[r2SCAN] Rh4Zn3Ga [I4/mmm]: 4p orbital population per Ga atom (occupied states) = 2.4, occupied Ga 4p band centre relative to EF = -3.87 eV
[r2SCAN] PbCdF₄ [P4/mmm]: 6s orbital population per Pb atom (occupied states) = 1.9, lead 6s band centre (filled states only, valence band top at zero) = -4.33 eV, 6p orbital population per Pb atom (occupied states) = 0.7, lead 6p band centre (filled states only, valence band top at zero) = -3.45 eV, 4d orbital population per Cd atom (occupied states) = 10, cadmium 4d band centre (filled states only, valence band top at zero) = -6.13 eV
[r2SCAN+U+rVV10] KCuMoCl₆ [C2/c]: 3p orbital population per Cl atom (occupied states) = 5.5, chlorine 3p band centre (filled states only, valence band top at zero) = -2.55 eV
[r2SCAN+rVV10] Tb₆OsI₁₀ [P1̄]: 5d orbital population per Tb atom (occupied states) = 2.1, 5d orbital population per Os atom (occupied states) = 7.0, osmium 5d band centre (filled states only, valence band top at zero) = -2.26 eV, 5p orbital population per I atom (occupied states) = 5.3, iodine 5p band centre (filled states only, valence band top at zero) = -4.12 eV
[r2SCAN] Ca5Hg3 [I4/mcm]: 5d orbital population per Hg atom (occupied states) = 10, occupied Hg 5d band centre relative to EF = -7.67 eV
[r2SCAN] SrRhZn [P4/nmm]: 4d orbital population per Rh atom (occupied states) = 8.9, occupied Rh 4d band centre relative to EF = -1.98 eV, 3d orbital population per Zn atom (occupied states) = 10, occupied Zn 3d band centre relative to EF = -6.99 eV
[r2SCAN] BaGa2As2O7 [R32]: 5p orbital population per Ba atom (occupied states) = 5.9, barium 5p band centre (filled states only, valence band top at zero) = -10.91 eV, 4s orbital population per Ga atom (occupied states) = 0.5, gallium 4s band centre (filled states only, valence band top at zero) = -6.07 eV, 4p orbital population per Ga atom (occupied states) = 0.8, gallium 4p band centre (filled states only, valence band top at zero) = -3.61 eV
[r2SCAN] HfGa2 [Cmmm]: 5d orbital population per Hf atom (occupied states) = 3.3, occupied Hf 5d band centre relative to EF = -2.52 eV, 4s orbital population per Ga atom (occupied states) = 1.0, occupied Ga 4s band centre relative to EF = -6.74 eV, 4p orbital population per Ga atom (occupied states) = 2.1, occupied Ga 4p band centre relative to EF = -3.69 eV
[r2SCAN+U+rVV10] NH₄Fe(HPO₃)₂ [P6₃mc]: 2p orbital population per N atom (occupied states) = 4.2, nitrogen 2p band centre (filled states only, valence band top at zero) = -7.44 eV, 1s orbital population per H atom (occupied states) = 0.6, hydrogen 1s band centre (filled states only, valence band top at zero) = -5.80 eV, 3d orbital population per Fe atom (occupied states) = 5.6, iron 3d band centre (filled states only, valence band top at zero) = -5.90 eV
[r2SCAN+U] CoPtRuO₆ [P3̄1c]: 2p orbital population per O atom (occupied states) = 4.8, occupied O 2p band centre relative to EF = -3.82 eV
[r2SCAN+rVV10] C5H11NO2 [Pnma]: 2p orbital population per N atom (occupied states) = 2.4, nitrogen 2p band centre (filled states only, valence band top at zero) = -5.97 eV
[r2SCAN] CaZn₁₀In [Pmmm]: 3d orbital population per Zn atom (occupied states) = 10, occupied Zn 3d band centre relative to EF = -7.85 eV, 5s orbital population per In atom (occupied states) = 1.8, occupied In 5s band centre relative to EF = -5.14 eV, 5p orbital population per In atom (occupied states) = 2.9, occupied In 5p band centre relative to EF = -3.51 eV